Simulation summary

P21/c MoO2(10-1) on R-3c LaAlO3(0001) by r2SCAN+rVV10 with HSE06 band edges (remark: this method failed a lab check: a barrier's change between two metals on one substrate) -> electron Schottky barrier 2.45 eV, hole Schottky barrier 2.80 eV
tetragonal PbCs2Cl2At2 in No. 139 by GGA-PBEsol -> C13 4.39 GPa, C33 24.16 GPa, C44 1.24 GPa, VRH Poisson's ratio 0.345
orthorhombic tantalum tungsten boride TaWB in No. 63 by r²SCAN -> Ta-site Vzz 5.24 ×10²¹ V/m², Ta-site field-gradient asymmetry parameter 0.56, magnitude of e²qQ/h at the Ta site 402 MHz, highest zero-field quadrupole resonance frequency of the Ta nuclei 83.3 MHz, W-site Vzz 3.56 ×10²¹ V/m², W-site field-gradient asymmetry parameter 0.38
hexagonal hafnium gold antimonide Hf5AuSb3 in No. 193 by r²SCAN -> density of states at the Fermi level 0.37 per eV per atom
orthorhombic HgH4TeO6 in No. 33 by r2SCAN+rVV10 -> single-crystal elastic constant C11 79.3 GPa, single-crystal elastic constant C12 32.4 GPa, single-crystal elastic constant C13 26.0 GPa, single-crystal elastic constant C22 125 GPa, single-crystal elastic constant C23 43.0 GPa, single-crystal elastic constant C33 64.4 GPa
Y4SiCBi in Cmcm by r²SCAN -> centre of gravity of the occupied Bi 6s states with respect to the Fermi energy -11.77 eV, number of electrons in occupied 6p states per Bi atom 3.8, centre of gravity of the occupied Bi 6p states with respect to the Fermi energy -3.31 eV
delafossite RhAgO2, Rh 3d5/2 core-level photoemission by HSE -> core-level binding energy referenced to the VBM 306.24 eV
InHf4N3 in P63/mmc by HSE -> theoretical band-gap energy (incl. SOC) 0.00 eV
monoclinic strontium phosphide Sr3P14 in No. 14 by r²SCAN -> crystallographic density Dx 2.85 g/cm³, formation energy ΔEcp relative to the most competing phases 3 meV per atom, cohesive energy 3.67 eV atom⁻¹
tetragonal ordered GaP0.25As0.25Sb0.5 in No. 82 by r²SCAN -> electron band mass 0.05 mₑ
orthorhombic hafnium sulfide HfS3 in No. 63 by r2SCAN+SOC (remark: The undoped crystal's own electrons and holes change the coefficient by 10 μV/K or more up to 10¹⁸ per cm³ at 900 K, and the second set's often at heavier doping and lower temperature too. Those values hang on the gap, and on giving electrons and holes the same relaxation time. r2SCAN usually makes a gap too narrow. HSE06 gives these bands a gap of 1.79 eV) -> intrinsic Seebeck coefficient at 600 K -508 uV/K, intrinsic Seebeck coefficient at 900 K -386 uV/K
La15GdO24 in C2, at 600 K by r²SCAN -> ω at 50% κph accumulation 46 cm-1, ω at 90% κph accumulation 101 cm-1
cubic calcium yttrium arsenide Ca3YAs3 in No. 198 by r²SCAN -> convex hull distance ΔE_hull 4 meV per atom, cohesive energy 4.21 eV atom⁻¹, crystallographic density Dx 4.13 g/cm³
tetragonal CoRh4ZnGa2 intermetallic in No. 123 by r²SCAN -> number of electrons in occupied 4s states per Ga atom 1.2, centre of gravity of the occupied Ga 4s states with respect to the Fermi energy -7.46 eV, number of electrons in occupied 4p states per Ga atom 2.3, centre of gravity of the occupied Ga 4p states with respect to the Fermi energy -4.05 eV
orthorhombic iridium gallium germanide Ir2GaGe in No. 26, superlattice, 1/1 stacking by r²SCAN -> V/N 15.0 Å^3/atom
triclinic thallium copper bromide TlCu2Br8 in No. 2 by r2SCAN+rVV10 -> convex hull distance ΔE_hull 64 meV per atom, cohesive energy 2.42 eV atom⁻¹, crystallographic density Dx 5.12 g/cm³, formation energy with SOC -0.368 eV atom⁻¹
cubic Mn3FeIr12 intermetallic in No. 229 by N12 -> magnetization M 0.49 μB per atom
monoclinic Y2PtGa3 intermetallic in No. 8 by r²SCAN -> modulus of rigidity (G) 53 GPa, Young's modulus 134 GPa
triclinic C18H32Cl2N2O4 in No. 2 by r2SCAN+rVV10 -> number of electrons in occupied 2p states per C atom 2.8, band center ε_2p − E_VBM of occupied C states -5.54 eV, number of electrons in occupied 1s states per H atom 0.7, band center ε_1s − E_VBM of occupied H states -5.64 eV, number of electrons in occupied 2p states per O atom 4.6, band center ε_2p − E_VBM of occupied O states -3.68 eV
Cu3Au12Al in P4/mmm by r²SCAN -> Bader volume averaged over Cu sites 11.5 Å³, Bader volume averaged over Au sites 18.2 Å³, Bader volume averaged over Al sites 8.0 Å³
orthorhombic tantalum vanadium phosphide TaV2P in No. 63 by r²SCAN -> reflectance at 450 nm 52 %, reflectance at 550 nm 53 %, reflectance at 633 nm 55 %, reflectance at 650 nm 55 %
Cr2Rh5 intermetallic, (001)-oriented film, t_film ≈ 10 Å, surface ∥ parent {11-23}_hex, Ir replacing the outermost Rh by GGA-PBEsol -> WF 4.79 eV
monoclinic potassium palladium scandium oxide K3PdSc2O6 in No. 12 by HSE -> largest magnitude of the magnetisation integrated over one Pd-centred atomic sphere 0.56 μB, largest magnitude of the magnetisation integrated over one O-centred atomic sphere 0.17 μB
monoclinic hafnium zirconium oxide HfZrO in No. 14 by r²SCAN -> single-crystal elastic constant C44 109 GPa, single-crystal elastic constant C55 96.7 GPa, single-crystal elastic constant C66 116 GPa, single-crystal elastic constant C15 5.9 GPa, single-crystal elastic constant C25 -1.2 GPa, single-crystal elastic constant C35 -6.5 GPa